First-principles data

[r2SCAN meta-GGA] EuGa2Al2 (I4/mmm): energy above hull = 0.0 meV/atom, cohesive energy = 3.50 eV/atom, states at Fermi level = 0.29 per eV per atom, unenhanced Sommerfeld coefficient = 3.45 mJ/(mol K²), density = 5.75 g/cm³
[r2SCAN meta-GGA] Mn4Al3 (C2/m, No. 12): energy above hull = 112 meV/atom, cohesive energy = 3.56 eV/atom, states at Fermi level = 0.75 per eV per atom, unenhanced Sommerfeld coefficient = 12.39 mJ/(mol K²), density = 4.94 g/cm³
[r2SCAN+rVV10] CaInSn2Te4 (P2/m, No. 10): energy above hull = 64 meV/atom, cohesive energy = 3.39 eV/atom, states at Fermi level = 0.31 per eV per atom, unenhanced Sommerfeld coefficient = 5.84 mJ/(mol K²), density = 5.92 g/cm³, formation energy with spin-orbit coupling = -0.658 eV/atom
[PBEsol+DMFT] SrRhFeB2 (I-4m2, No. 119): electronic heat capacity coefficient γ = 11.050 mJ/(mol K²)
[r2SCAN meta-GGA] RhPdGa2 (P4/mmm, No. 123): energy above hull = 90 meV/atom, cohesive energy = 4.41 eV/atom, states at Fermi level = 0.42 per eV per atom, unenhanced Sommerfeld coefficient = 4.00 mJ/(mol K²), density = 10.31 g/cm³
[PBEsol+DMFT] Ni3AuSn2 (P6/mmm): electronic heat capacity coefficient γ = 10.890 mJ/(mol K²)
[r2SCAN meta-GGA] La5ZnGe2 (I4/mcm, No. 140): energy above hull = 70 meV/atom, cohesive energy = 4.20 eV/atom, states at Fermi level = 0.77 per eV per atom, unenhanced Sommerfeld coefficient = 14.56 mJ/(mol K²), density = 6.40 g/cm³
[PBEsol+DMFT] Co3Ni (R-3m, No. 166), +1.5% (0001) biaxial strain: electronic heat capacity coefficient γ = 59.12 mJ/(mol K²)
[r2SCAN meta-GGA] LaPt3Si (I4mm, No. 107): energy above hull = 15 meV/atom, cohesive energy = 6.29 eV/atom, states at Fermi level = 0.55 per eV per atom, unenhanced Sommerfeld coefficient = 6.45 mJ/(mol K²), density = 13.41 g/cm³, formation energy with spin-orbit coupling = -1.129 eV/atom [experimental value: LaPt3Si (P4mm): Sommerfeld coefficient 9 mJ/(mol K²) (specific heat)]
[PBEsol+DMFT] Pb3Nb2HfO9 (P-3m1, No. 164): electronic heat capacity coefficient γ = 17.13 mJ/(mol K²)
[r2SCAN meta-GGA] Sr2Ca4La (P3m1): energy above hull = 26 meV/atom, cohesive energy = 2.24 eV/atom, states at Fermi level = 0.52 per eV per atom, unenhanced Sommerfeld coefficient = 8.54 mJ/(mol K²), density = 2.44 g/cm³
[PBEsol+DMFT] CaPd2PAs (I4mm): electronic heat capacity coefficient γ = 4.220 mJ/(mol K²)